{"compound": "In2BP3", "space_group": "#119", "method": "rev-vdW-DF2", "elastic Debye temperature [K]": 349.5}